Calculations on MAB phase Mn2AlB2 [Cmmm] with r²SCAN yield a ΔHf of -0.40 eV atom⁻¹.

Calculations on MgTiO₃ [P1̄] (300 K) with r²SCAN yield a median heat-carrier speed in the least thermally conductive direction of 2.2 km s⁻¹ and a κ-weighted median phonon lifetime for transport along the least conductive direction of 14 ps.

With DFT-LDA, we obtain for In₂At₃ [I4₁/amd] (remark: without LO-TO splitting) a highest phonon wavenumber at q = 0 (without LO–TO splitting) of 120 cm-1.

With r²SCAN+rVV10, we obtain for ScZr₂NbFe₈ (101) [P4̄m2] an E_surf of 2.72 J m-2.

With r²SCAN, we obtain for ordered Zr₀.₅Ti₀.₅V₂ [I4̄m2] an absorptive part ε2 of the interband dielectric function averaged from 800 to 2500 nm of 51.

Calculations on MoOBr₂ [C2/m] ((100) in-plane biaxial strain of +3.6%) with PBEsol+DMFT yield a long-time d-shell moment in the paramagnet (maximum over sites) of 0.348 Bohr magnetons, a largest instantaneous d-electron local moment of 1.746 Bohr magnetons and a quasiparticle mass renormalisation of 1.353.

With EAM (force field), we obtain for Al₅PtCo₂ [I4/mmm] (remark: doubtful: it relaxed to a cell whose proportions differ from the given one's by over 8%; without LO-TO splitting) a highest phonon wavenumber at q = 0 (without LO–TO splitting) of 309 cm-1.

With r²SCAN+rVV10, we obtain for Ta₂NbSe₆ [C2/m] a 44 component of the elastic stiffness tensor in Voigt notation of 34.0 GPa, a 55 component of the elastic stiffness tensor in Voigt notation of 38.6 GPa, a 66 component of the elastic stiffness tensor in Voigt notation of 24.6 GPa, a 15 component of the elastic stiffness tensor in Voigt notation of 14.3 GPa, a 25 component of the elastic stiffness tensor in Voigt notation of 7.5 GPa and a 35 component of the elastic stiffness tensor in Voigt notation of 28.4 GPa.

With GGA-PBEsol, we obtain for cubic Laves phase ScCo₂ a softest optical mode frequency at q = 0 (negative if unstable) of 159.4 cm-1.

Calculations on HfPo [F4̄3m] with GGA-PBEsol (remark: doubtful) yield a ⟨vF⟩ of 2.402 10⁵ m/s.

With HSE, we obtain for H in an interstitial position in Zr₂Pt₂GaSb [I4̄2d] an ε(-1/+1) − Ev of 0.96 eV and an Ec − ε(-1/+1) of 0.44 eV.

With r²SCAN, we obtain for B in place of Si at the interface of IrSi(001) on Si(111) (1.3×10¹⁴ per cm²) (remark: another sort of site lies lower; the Fermi level reaches a band edge; an idealized interface; this method failed its lab check) an electron barrier height of 0.78 eV and a p-type Schottky barrier height of 0.00 eV.

Calculations on NiSbSe [Pmn2₁] with HSE yield a calculated Eg of 0.00 eV.

With r²SCAN+U, we obtain for Rb₂CoAuO₄ [Amm2] a Néel temperature of 1.8 K, a mean-field transition temperature TMF of 6.8 K, a Weiss temperature of -6.9 K, a width of the magnon spectrum of 1.8 meV and a max. magnon speed of 1.5 km s⁻¹.

Calculations on amorphous Ta70C30 with r²SCAN (remark: a learned potential made the glass) yield a harmonic vibrational heat capacity per unit mass at 500 K of 0.177 J/g·K and a harmonic vibrational heat capacity per unit mass at 600 K of 0.181 J/g·K.

Calculations on Ni₇Al [Fm3̄m] with revTPSS yield a calculated Eg of 0.00 eV.

Calculations on CrPd5Sb [P4/mmm] with r²SCAN yield a chromium electric field gradient (Vzz) of -0.86 ×10²¹ V/m², a quadrupole asymmetry parameter for chromium of 0.00, a Cr quadrupolar coupling magnitude of 3.11 MHz, a highest Cr NQR frequency of 1.56 MHz, an antimony electric field gradient (Vzz) of -4.18 ×10²¹ V/m² and a quadrupole asymmetry parameter for antimony of 0.00.

Calculations on RbMg(CO₃)₂ [C2/c] with HSE yield a maximum absolute local magnetic moment on O (atomic-sphere integration) of 0.13 Bohr magnetons.

With r²SCAN+rVV10, we obtain for Rb₂LiPSe₄ [Fddd] a formation energy relative to the convex hull of 32 meV atom⁻¹, a cohesive energy (E_coh) of 3.18 eV atom⁻¹ and a mass per unit volume of 3.57 g cm⁻³.

Calculations on TaP₂O₇ [P2₁] with HSE yield a maximum absolute local magnetic moment on Ta (atomic-sphere integration) of 0.41 Bohr magnetons.

Calculations on orthorhombic Bi₂Al₄O₉(100) with a hexagonal InGaO₃(0001) overlayer with r²SCAN+rVV10 yield a W_sep of 0.972 J m-2, a shortest distance across the interface of 1.79 Å and an interface dipole potential of 0.789 eV.

With r²SCAN, we obtain for Na₃NbO₄ [C2/m] a formation energy relative to the convex hull of 0.0 meV atom⁻¹, a cohesive energy (E_coh) of 5.07 eV atom⁻¹ and a mass per unit volume of 3.87 g cm⁻³. In experiments on it, the density is 3.84 g/cm³ (monoclinic).

Calculations on K3Na4Si3(BF4)F18 [Imm2] with r²SCAN (remark: signs depend on the cell's orientation) yield a nonlinear optical coefficient d31 of 0.11 pm/V, a nonlinear optical coefficient d32 of -0.10 pm/V and a nonlinear optical coefficient d33 of 0.00 pm/V.

With r²SCAN+U, we obtain for NaCaCeBr₆ [P3̄1c] a conduction-band density-of-states effective mass of 35 mₑ, an effective conduction band density of states (300 K) of 5.3e+21 cm⁻³, an energy of the next same-spin conduction band above the lowest conduction band of 0.00 eV, a spin splitting between the conduction band edges of 0.83 eV, a hole DOS mass mdh of 25 mₑ and a Nv at 300 K of 3.1e+21 cm⁻³.

With r²SCAN+U, we obtain for LiMnF4·H2O [Pnma] an average Li vibrational frequency ωav of 334 cm-1, an average Mn vibrational frequency ωav of 304 cm-1, an average O vibrational frequency ωav of 387 cm-1, an average H vibrational frequency ωav of 1685 cm-1 and an average F vibrational frequency ωav of 287 cm-1.

With r²SCAN, we obtain for La₂MgRh₃Ge₄ [P4̄m2] (remark: metallic, and in good metals electrons carry most of the heat) a ratio of bulk modulus to shear modulus of 2.87, a speed of longitudinal sound waves of 4.68 km s⁻¹, a speed of sound (transverse waves) of 2.28 km s⁻¹, a mean sound velocity vm of 2.56 km s⁻¹, a ΘD of 284 K and a lower limit of lattice thermal conductivity of 0.71 W m-1 K-1.

With r²SCAN, we obtain for the (11-20) surface of MoGe2 [P6222] (8.8 Å film) an average nearest-neighbour interatomic distance of 2.595 Å, a vertical distance between the film's topmost and bottommost nuclei of 7.381 Å and a shortest interatomic contact of 2.569 Å.

With r²SCAN, we obtain for K₃Pb₂PaO₆ [P3̄m1] a formation energy relative to the convex hull of 0.0 meV atom⁻¹, a cohesive energy (E_coh) of 4.87 eV atom⁻¹, a mass per unit volume of 6.06 g cm⁻³ and a formation enthalpy with spin-orbit coupling of -2.216 eV atom⁻¹.

With GGA-PBEsol, we obtain for Hg4Zn3Se2Te5 [R3m] a mean atomic volume of 30.1 Å^3/atom.

With r²SCAN+rVV10, we obtain for C₁₂H₁₆O₃ [P1̄] a mean net atomic charge of C from Bader analysis of 0.17 e, a mean net atomic charge of H from Bader analysis of 0.10 e and a mean net atomic charge of O from Bader analysis of -1.22 e.

With HSE, we obtain for Rb₄H₂IBr [P2/m] a calculated minimum direct band gap of 4.39 eV, a calculated SOC-corrected band gap of 4.30 eV and a calculated smallest direct gap including spin–orbit coupling (SOC) of 4.38 eV.

Calculations on La₂YMn₄Sn₄ [Immm] with GGA-PBEsol (remark: not the ground state) yield a ΔHf of -0.27 eV atom⁻¹.